* interface between a-SiO2 and GaN (000-1): r2SCAN with HSE06 band edges (remark: a learned potential made the glass; doubtful; this method missed its lab check) IPE threshold 4.95 eV